First-principles data

## Ag2 Ga1 In1 Se2 Te2 [#5]
r2SCAN+rVV10, harmonic results
band-edge frequency ratio f$_{upper}$/f$_{lower}$ of the first phononic bandgap calculated with r2SCAN (1 if no gap exists): 1.05
zero-point energy (r2SCAN): 22.1 meV per atom
r²SCAN-calculated S$_{vib}$ at 298 K: 357.6 J/(mol K)